Measured properties

compound & method & unit cell volume \\
\hline
LaCoSi (PbFCl type, P4/nmm, Z = 2) & experiment & 118.9 Å³, or 19.81 Å³ per atom \\